When the N 1s core level of Zn2PN3 [Cmc21] (reference: TiN, in space group 225) is calculated with r2SCAN, the binding energy E_B (E_VBM = 0) is 396.41 eV, the core-electron binding energy shift (ΔCEBE) is -0.76 eV, the initial-state core-level shift is -2.00 eV and the final-state screening contribution to the chemical shift is 1.24 eV.

When Ru2NiBaO8 [C2/m] is calculated with r²SCAN+U, the bulk modulus B_0 is 41 GPa.

When Ge2IrO6 [P-3m1] is calculated with r2SCAN (remark: the magnetic order is undecided), the net magnetization is 0.1 μB per atom.

When VTi5N6 [C2/m] is calculated with r2SCAN, the elastic stiffness C11 is 542 GPa, the elastic stiffness C12 is 154 GPa, the elastic stiffness C13 is 167 GPa, the elastic stiffness C22 is 535 GPa, the elastic stiffness C23 is 167 GPa and the elastic stiffness C33 is 521 GPa.